Calculated properties

Task: estimate the PBEsol+DMFT result for the (110) facet of Ir8Cu in #139 (17.2 Å slab).
Answer: electronic heat capacity coefficient γ 24.111 mJ/(mol K²)

Q: What does PBEsol+DMFT give for the (110) facet of MgCo3Al2 in #123 (6.1 Å slab)?
A: The electronic heat capacity coefficient γ is 38.004 mJ/(mol K²).

Q: What does PBEsol+DMFT give for MgNi3B in #221?
A: The electronic heat capacity coefficient γ is 13.000 mJ/(mol K²).

Task: estimate the PBEsol+DMFT result for Co3CuAl4 in #156.
Answer: electronic heat capacity coefficient γ 43.928 mJ/(mol K²)

Task: estimate the PBEsol+DMFT result for FeBe3 in P4/mmm (-0.8% uniaxial strain along [110]) (remark: not the ground state).
Answer: electronic heat capacity coefficient γ 21.952 mJ/(mol K²)

Task: estimate the PBEsol+DMFT result for TiWS2Se2 in #8.
Answer: electronic heat capacity coefficient γ 7.320 mJ/(mol K²)

Q: What does PBEsol+DMFT give for Ta6HfRu in #139?
A: The electronic heat capacity coefficient γ is 18.280 mJ/(mol K²).

Task: estimate the PBEsol+DMFT result for Zr8Co2N in #12 (uniaxially strained by +2.4% along [010]).
Answer: electronic heat capacity coefficient γ 29.55 mJ/(mol K²)

Task: estimate the PBEsol+DMFT result for ZrTiPSe2 in #10.
Answer: electronic heat capacity coefficient γ 4.895 mJ/(mol K²)

Q: What does PBEsol+DMFT give for NiSeS in #198?
A: The electronic heat capacity coefficient γ is 8.730 mJ/(mol K²).

Task: estimate the PBEsol+DMFT result for Fe2Sn3Pb in #42.
Answer: electronic heat capacity coefficient γ 138.36 mJ/(mol K²)

Task: estimate the PBEsol+DMFT result for Co4PtNi3 in C2/m (-1.5% biaxial strain in the (100) plane).
Answer: electronic heat capacity coefficient γ 124.08 mJ/(mol K²)

Q: What does PBEsol+DMFT give for Pt5Ni in #6?
A: The electronic heat capacity coefficient γ is 36.450 mJ/(mol K²).

Q: What does PBEsol+DMFT give for Pd3In in #221 (uniaxially strained by +1.6% along [111])?
A: The electronic heat capacity coefficient γ is 4.748 mJ/(mol K²).

Task: estimate the PBEsol+DMFT result for Nb3Ru2Mo in #38.
Answer: electronic heat capacity coefficient γ 13.200 mJ/(mol K²)

Q: What does PBEsol+DMFT give for 2H-VS2?
A: The electronic heat capacity coefficient γ is 11.865 mJ/(mol K²).

Task: estimate the PBEsol+DMFT result for Ni5Co2Sn in #139 (at 5 gigapascals).
Answer: electronic heat capacity coefficient γ 123.60 mJ/(mol K²)

Task: estimate the PBEsol+DMFT result for MgRuAs in P4/nmm.
Answer: electronic heat capacity coefficient γ 5.523 mJ/(mol K²)

Q: What does PBEsol+DMFT give for TiTa3Si2 in Fmm2 (+1% biaxial strain in the (001) plane)?
A: The electronic heat capacity coefficient γ is 9.534 mJ/(mol K²).

Q: What does PBEsol+DMFT give for CaCuO2 in #65?
A: The electronic heat capacity coefficient γ is 3.656 mJ/(mol K²).

Q: What does PBEsol+DMFT give for ScNbP in Pnma?
A: The electronic heat capacity coefficient γ is 3.501 mJ/(mol K²).

Q: What does PBEsol+DMFT give for Ru3RhCo6 in #156 (uniaxially strained by +1.5% along [1-100])?
A: The electronic heat capacity coefficient γ is 106.0 mJ/(mol K²).

Q: What does PBEsol+DMFT give for Ir2NiSn in #123?
A: The electronic heat capacity coefficient γ is 9.232 mJ/(mol K²).

Task: estimate the PBEsol+DMFT result for LaCuO3 in R-3c (-1% biaxial strain in the (0001) plane).
Answer: electronic heat capacity coefficient γ 3.590 mJ/(mol K²)

Task: estimate the PBEsol+DMFT result for LaYCu4O8 in #82.
Answer: electronic heat capacity coefficient γ 27.55 mJ/(mol K²)

Task: estimate the PBEsol+DMFT result for L12 Ti3Al.
Answer: electronic heat capacity coefficient γ 11.980 mJ/(mol K²)

Task: estimate the PBEsol+DMFT result for Ba2CuO2F2 in #139 (at 8 gigapascals) (remark: doubtful: the run may have ended in a false, metastable or unconverged electronic or spin state).
Answer: electronic heat capacity coefficient γ 14.525 mJ/(mol K²)

Q: What does PBEsol+DMFT give for CrRh3 in #221?
A: The electronic heat capacity coefficient γ is 36.000 mJ/(mol K²).

Task: estimate the PBEsol+DMFT result for CoNi in #12.
Answer: electronic heat capacity coefficient γ 36.22 mJ/(mol K²)

Task: estimate the PBEsol+DMFT result for GdNiSn4Ge2 in #166.
Answer: electronic heat capacity coefficient γ 5.768 mJ/(mol K²)

Q: What does PBEsol+DMFT give for Ta2Fe3Ni4 in C2/m?
A: The electronic heat capacity coefficient γ is 80.082 mJ/(mol K²).

Task: estimate the PBEsol+DMFT result for RuPt2Al4 in R-3m (-2% uniaxial strain along [0001]).
Answer: electronic heat capacity coefficient γ 4.753 mJ/(mol K²)